DFT results

Formula & Space group & System & Functional & Lowest ω$_{opt}$(Γ) (< 0 if imaginary) [cm⁻¹] \\
\hline
vanadium disulfide & No. 166 & +0.8% biaxial strain in the (0001) plane & HSE06+D3(BJ) & 237.7 \\